[r2SCAN+rVV10 shifted to the HSE06 gap] Cs3BrCl2 (P-3m1): ordinary refractive index at 589 nm = 1.61, refractive index at 589 nm for light polarized along c = 1.62
[r2SCAN shifted to the HSE06 gap] RuAgTlF6 (C2): refractive index at 589 nm for light polarized along c = 1.71, n(589 nm) at 14° from the b axis = 1.76, 589 nm refractive index along an indicatrix axis inclined at 14° to a = 1.76
[r2SCAN shifted to the HSE06 gap + SOC] BiCa3P (Pnma): index of refraction for a-polarized light (589 nm) = 4.04, nb(589 nm) = 4.06, refractive index at 589 nm for light polarized along c = 4.12
[r2SCAN shifted to the HSE06 gap] TlPF6 (R-3): ordinary refractive index at 589 nm = 1.55, refractive index at 589 nm for light polarized along c = 1.56
[r2SCAN+rVV10 shifted to the HSE06 gap] GdHCl2 (P6_3/mmc): ordinary refractive index at 589 nm = 1.99, refractive index at 589 nm for light polarized along c = 1.87
[r2SCAN+rVV10 shifted to the HSE06 gap] C7H7BrN2S (P-1): n(589 nm) at 44° from the b axis = 1.67, n(589 nm) at 46° from the b axis = 1.94, RI at 589 nm (34° from the c axis) = 2.06
[r2SCAN shifted to the HSE06 gap + SOC] K3H2I (P-3m1): ordinary refractive index at 589 nm = 1.71, refractive index at 589 nm for light polarized along c = 1.73
[r2SCAN+rVV10 shifted to the HSE06 gap] TlErGeBr6 (P312): ordinary refractive index at 589 nm = 2.18, refractive index at 589 nm for light polarized along c = 2.14
[r2SCAN+U+rVV10 shifted to the HSE06 gap] NiTc2O8 (C2/m): nb(589 nm) = 2.04, RI at 589 nm (27° from the c axis) = 2.23, 589 nm refractive index along an indicatrix axis inclined at 19° to a = 2.29
[r2SCAN+rVV10 shifted to the HSE06 gap] PtN2Se2 (C2/m): refractive index n for 589 nm light polarised normal to (001) = 2.86, nb(589 nm) = 4.44, index of refraction for a-polarized light (589 nm) = 4.44
[r2SCAN shifted to the HSE06 gap] Na4Li2SnO5 (I4mm): ordinary refractive index at 589 nm = 1.75, refractive index at 589 nm for light polarized along c = 1.72
[r2SCAN shifted to the HSE06 gap] Y3NbO7 (P-1): RI at 589 nm (34° from the c axis) = 2.06, 589 nm refractive index along an indicatrix axis inclined at 45° to a = 2.07, n(589 nm) at 29° from the b axis = 2.12
[r2SCAN+rVV10 shifted to the HSE06 gap] C8H10BaN4O8 (P-1): 589 nm refractive index along an indicatrix axis inclined at 27° to a = 1.51, n(589 nm) at 29° from the b axis = 1.83, RI at 589 nm (53° from the c axis) = 1.98
[r2SCAN+rVV10 shifted to the HSE06 gap] BiSr2F (Cmce): index of refraction for a-polarized light (589 nm) = 3.71, nb(589 nm) = 3.41, refractive index at 589 nm for light polarized along c = 4.06
[r2SCAN+rVV10 shifted to the HSE06 gap] C10H14MnO9 (P-1): RI at 589 nm (51° from the c axis) = 1.51, RI at 589 nm (39° from the c axis) = 1.76, 589 nm refractive index along an indicatrix axis inclined at 46° to a = 1.77
[r2SCAN shifted to the HSE06 gap] RhScBi2O6 (P2_1/c): refractive index at 589 nm for light polarized along c = 2.61, nb(589 nm) = 2.64, n(589 nm) for E ⊥ bc = 2.66
[r2SCAN+rVV10 shifted to the HSE06 gap] NpTl2LiSe4 (P2/m): RI at 589 nm (30° from the c axis) = 2.77, nb(589 nm) = 2.89, 589 nm refractive index along an indicatrix axis inclined at 46° to a = 3.11
[r2SCAN shifted to the HSE06 gap] Al2Fe (Fddd): index of refraction for a-polarized light (589 nm) = 4.75, nb(589 nm) = 5.37, refractive index at 589 nm for light polarized along c = 4.95; vs experiment: Al2Fe (P-1): refractive index 1.8 (at 505 nm, interference layer reflectometry), refractive index 1.74 (at 515 nm, interference layer reflectometry)
[r2SCAN shifted to the HSE06 gap + SOC] Li2NaSbBr6 (R3): ordinary refractive index at 589 nm = 2.22, refractive index at 589 nm for light polarized along c = 2.18
[r2SCAN shifted to the HSE06 gap] Ba2BiScO5 (Cmc21): index of refraction for a-polarized light (589 nm) = 2.27, nb(589 nm) = 2.18, refractive index at 589 nm for light polarized along c = 2.19
[r2SCAN shifted to the HSE06 gap + SOC] Sr2IBrF2 (P4mm): ordinary refractive index at 589 nm = 1.87, refractive index at 589 nm for light polarized along c = 1.83
[r2SCAN+rVV10 shifted to the HSE06 gap] GaBa2SbO (P2_1/m): RI at 589 nm (25° from the c axis) = 2.82, 589 nm refractive index along an indicatrix axis inclined at 11° to a = 3.47, nb(589 nm) = 4.20
[r2SCAN+rVV10 shifted to the HSE06 gap] RbLi2AsSe4 (I-42m): ordinary refractive index at 589 nm = 2.45, refractive index at 589 nm for light polarized along c = 2.39
[r2SCAN+rVV10 shifted to the HSE06 gap] AuI7 (P-1): n(589 nm) at 41° from the b axis = 1.53, 589 nm refractive index along an indicatrix axis inclined at 51° to a = 3.29, 589 nm refractive index along an indicatrix axis inclined at 42° to a = 3.74